{"compound": "orthorhombic Rb2SrBr4", "space_group": "Pbam, #55", "method": "r2SCAN+SOC", "valence-band spin splitting Δv [meV]": 0.00, "valence-band spin-splitting coefficient α [eV Å]": 0.00, "conduction band spin-splitting energy [meV]": 0.00, "spin-splitting parameter α of the conduction band [eV Å]": 0.00}